First-principles data

At the r²SCAN level, monoclinic TiK2O2S in C2/c shows an electric field gradient V_zz at S of -2.35 ×10²¹ V/m², a (V_xx − V_yy)/V_zz at the S site of 0.55, a modulus of the sulfur nuclear quadrupole coupling e²Qq/h of 3.94 MHz and a max. NQR freq. (S) of 2.07 MHz.

At the r²SCAN+rVV10 level, PbO in I4/m shows an electric field gradient V_zz at Pb of -20.4 ×10²¹ V/m², a (V_xx − V_yy)/V_zz at the Pb site of 0.60, an electric field gradient V_zz at O of -7.34 ×10²¹ V/m², a (V_xx − V_yy)/V_zz at the O site of 0.03, a modulus of the oxygen nuclear quadrupole coupling e²Qq/h of 4.54 MHz and a max. NQR freq. (O) of 1.36 MHz.

At the r²SCAN+U level, monoclinic Pu2FrCl6 in C2/m shows an electric field gradient V_zz at Fr of -4.09 ×10²¹ V/m² and a (V_xx − V_yy)/V_zz at the Fr site of 0.96.

According to r²SCAN+rVV10, FrRb2Au3P2 in R-3m has an electric field gradient V_zz at P of -1.29 ×10²¹ V/m² and a (V_xx − V_yy)/V_zz at the P site of 0.00.

At the r²SCAN+rVV10 level, triclinic Hg2NaI5 in P1 shows an electric field gradient V_zz at Na of -0.32 ×10²¹ V/m², a (V_xx − V_yy)/V_zz at the Na site of 0.59, a modulus of the sodium nuclear quadrupole coupling e²Qq/h of 0.798 MHz and a max. NQR freq. (Na) of 0.422 MHz.

According to r²SCAN+rVV10, monoclinic La2SrBaSe4 in P2/m has an electric field gradient V_zz at Ba of -2.17 ×10²¹ V/m², a (V_xx − V_yy)/V_zz at the Ba site of 0.73, a modulus of the barium nuclear quadrupole coupling e²Qq/h of 12.4 MHz, a max. NQR freq. (Ba) of 6.73 MHz, an electric field gradient V_zz at Sr of -1.03 ×10²¹ V/m² and a (V_xx − V_yy)/V_zz at the Sr site of 0.49.

At the r²SCAN level, triclinic Ru2MnRbO8 in P-1 shows an electric field gradient V_zz at Rb of -6.44 ×10²¹ V/m², a (V_xx − V_yy)/V_zz at the Rb site of 0.18, a modulus of the rubidium nuclear quadrupole coupling e²Qq/h of 20.8 MHz, a max. NQR freq. (Rb) of 10.4 MHz, an electric field gradient V_zz at Mn of 3.07 ×10²¹ V/m² and a (V_xx − V_yy)/V_zz at the Mn site of 0.54.

According to r²SCAN+rVV10, monoclinic Bi3Te2Se2 in C2/m has an electric field gradient V_zz at Te of -5.47 ×10²¹ V/m², a (V_xx − V_yy)/V_zz at the Te site of 0.54, an electric field gradient V_zz at Se of -4.81 ×10²¹ V/m² and a (V_xx − V_yy)/V_zz at the Se site of 0.35.

According to r²SCAN+rVV10, orthorhombic MnBa2As2 in Ibam has an electric field gradient V_zz at Ba of -4.42 ×10²¹ V/m², a (V_xx − V_yy)/V_zz at the Ba site of 0.04, a modulus of the barium nuclear quadrupole coupling e²Qq/h of 25.2 MHz, a max. NQR freq. (Ba) of 12.6 MHz, an electric field gradient V_zz at Mn of -0.88 ×10²¹ V/m² and a (V_xx − V_yy)/V_zz at the Mn site of 0.23.

At the r²SCAN+U+rVV10 level, monoclinic Cu2NaK2Br6 in C2/m shows an electric field gradient V_zz at K of -0.88 ×10²¹ V/m², a (V_xx − V_yy)/V_zz at the K site of 0.48, a modulus of the potassium nuclear quadrupole coupling e²Qq/h of 1.28 MHz, a max. NQR freq. (K) of 0.666 MHz, an electric field gradient V_zz at Na of -0.48 ×10²¹ V/m² and a (V_xx − V_yy)/V_zz at the Na site of 0.71.

At the r²SCAN level, monoclinic GdRaF5 in C2/c shows an electric field gradient V_zz at Ra of 11.3 ×10²¹ V/m², a (V_xx − V_yy)/V_zz at the Ra site of 0.82, an electric field gradient V_zz at Gd of 9.33 ×10²¹ V/m², a (V_xx − V_yy)/V_zz at the Gd site of 0.98, a modulus of the gadolinium nuclear quadrupole coupling e²Qq/h of 286 MHz and a max. NQR freq. (Gd) of 165 MHz.

At the r²SCAN+rVV10 level, Ba2OS in Pmn21 shows an electric field gradient V_zz at O of 0.75 ×10²¹ V/m², a (V_xx − V_yy)/V_zz at the O site of 0.02, a modulus of the oxygen nuclear quadrupole coupling e²Qq/h of 0.463 MHz, a max. NQR freq. (O) of 0.139 MHz, an electric field gradient V_zz at S of 0.98 ×10²¹ V/m² and a (V_xx − V_yy)/V_zz at the S site of 0.92.